Computed values

Re2P in Pnma
functional: revPBE+D3
unit cell volume (12 atoms): 159.7 Å³